Crystal; Symmetry; Method; Vibrational entropy at 50 K [J/(mol K)]; Vibrational entropy at 100 K [J/(mol K)]; Vibrational entropy at 200 K [J/(mol K)]; Vibrational entropy at 298 K [J/(mol K)]; Vibrational entropy at 600 K [J/(mol K)]; Vibrational entropy at 1000 K [J/(mol K)]
tetragonal barium magnesium silicide BaMg2Si2; I4/mmm; r2SCAN; 12.5; 44.5; 105.5; 149.5; 232.5; 295.5
tetragonal calcium copper fluoride CaCuF4; I4/mcm; r2SCAN; 9.0; 36.0; 95.4; 142.8; 238.8; 313.2